Calculated properties

Mg2Zn6Ga in P-3m1 | r2SCAN | zinc 3d occupation number per atom 10 | occupied Zn 3d band center relative to the Fermi level -7.87 eV | gallium 4s occupation number per atom 1.6 | occupied Ga 4s band center relative to the Fermi level -7.05 eV | gallium 4p occupation number per atom 3.8 | occupied Ga 4p band center relative to the Fermi level -3.58 eV